Crystal	Symmetry	Method	Result
rhombohedral LuOBr	R3̄m	r2SCAN+rVV10	principal component of the electric field gradient at the lutetium site 0.73 ×10²¹ V/m²; asymmetry parameter η of the Lu EFG tensor 0.00; absolute value of eQV_zz/h at the lutetium nucleus 61.4 MHz; highest-frequency Lu NQR line 13.2 MHz; principal component of the electric field gradient at the oxygen site -1.98 ×10²¹ V/m²; asymmetry parameter η of the O EFG tensor 0.00
orthorhombic BeSiAsP	I2₁2₁2₁	r²SCAN	principal component of the electric field gradient at the arsenic site -16.7 ×10²¹ V/m²; asymmetry parameter η of the As EFG tensor 0.73; absolute value of eQV_zz/h at the arsenic nucleus 126 MHz; highest-frequency As NQR line 68.3 MHz; principal component of the electric field gradient at the phosphorus site -6.82 ×10²¹ V/m²; asymmetry parameter η of the P EFG tensor 0.76
hexagonal BaCaAu₄	P6/mmm	r²SCAN	principal component of the electric field gradient at the barium site -3.52 ×10²¹ V/m²; asymmetry parameter η of the Ba EFG tensor 0.00; absolute value of eQV_zz/h at the barium nucleus 20.1 MHz; highest-frequency Ba NQR line 10.1 MHz; principal component of the electric field gradient at the calcium site 1.24 ×10²¹ V/m²; asymmetry parameter η of the Ca EFG tensor 0.00
tetragonal NiPt₄Zn₃	I4/mmm	r²SCAN	principal component of the electric field gradient at the nickel site 6.43 ×10²¹ V/m²; asymmetry parameter η of the Ni EFG tensor 0.26; absolute value of eQV_zz/h at the nickel nucleus 25.2 MHz; highest-frequency Ni NQR line 12.7 MHz
orthorhombic K₂RuONBr₅	Pnma	r2SCAN+rVV10	principal component of the electric field gradient at the nitrogen site -2.85 ×10²¹ V/m²; asymmetry parameter η of the N EFG tensor 0.07; absolute value of eQV_zz/h at the nitrogen nucleus 1.41 MHz; highest-frequency N NQR line 1.08 MHz
trigonal CaTc₂O₈	P3̄m1	r2SCAN+rVV10	principal component of the electric field gradient at the calcium site 1.98 ×10²¹ V/m²; asymmetry parameter η of the Ca EFG tensor 0.00; absolute value of eQV_zz/h at the calcium nucleus 1.95 MHz; highest-frequency Ca NQR line 0.418 MHz; principal component of the electric field gradient at the technetium site 4.26 ×10²¹ V/m²; asymmetry parameter η of the Tc EFG tensor 0.00
monoclinic C₁₆H₁₄Br₂CuN₂O₄	C2/c	r2SCAN+rVV10	principal component of the electric field gradient at the nitrogen site 9.19 ×10²¹ V/m²; asymmetry parameter η of the N EFG tensor 0.51; absolute value of eQV_zz/h at the nitrogen nucleus 4.54 MHz; highest-frequency N NQR line 3.99 MHz; principal component of the electric field gradient at the copper site -4.92 ×10²¹ V/m²; asymmetry parameter η of the Cu EFG tensor 0.84